First-principles data

| Formula | Space group | System | experiment | Functional | Result |
|---|---|---|---|---|---|
| AgAu$_2$Sn | #187 | - | - | MACE-MPA-0 (machine-learned potential) | V/N 22.7 Å³/atom |
| Bi$_3$CuZr$_5$ | #193 | - | - | r²SCAN | magnetization M 0.00 μB per atom |
| NbW$_3$ | #221 | - | - | r²SCAN | lowest optical phonon frequency at Γ (imaginary shown as negative) 101.5 1/cm |
| CuKNa$_2$O$_2$ | #107 | at 8 gigapascals | - | GLLB-SC | CBM effective mass 0.98 mₑ |
| Al$_3$Rh$_4$Sc | #139 | - | - | r²SCAN | crystallographic density D$_x$ 7.97 g/cm³; cohesive energy of the solid 5.73 eV atom⁻¹; Fermi-level density of states 0.228 per eV per atom |
| InNa$_2$O$_4$Y | #12 | - | - | r²SCAN | formation energy per atom -2.44 eV atom⁻¹ |
| I$_2$Lu$_2$Te | #166 | - | - | r2SCAN+rVV10 | V/N 31.5 Å³/atom |
| AsCa$_3$P | #148 | - | - | HSE | computed VBM–CBM gap 2.04 eV |
| Cu$_2$InSb | #187 | - | - | GGA-PBEsol | electrical resistivity at 300 K 7.1 μΩ-cm |
| ZrCuSi2 | P4/nmm | - | - | GGA-PBE | shear modulus of elasticity 87 GPa; E-modulus 213 GPa |
| Mn$_2$O$_4$Si | #121 | - | Mn2O4Si (Pnma): density = 4.1 g/cm³ (293 K) | r²SCAN | crystallographic density D$_x$ 3.57 g/cm³; cohesive energy of the solid 5.61 eV atom⁻¹ |
| AlCa$_2$O$_6$Os | #14 | - | - | r²SCAN | crystallographic density D$_x$ 6.05 g/cm³; energy above the convex hull of competing phases -20 meV/atom; cohesive energy of the solid 5.92 eV atom⁻¹ |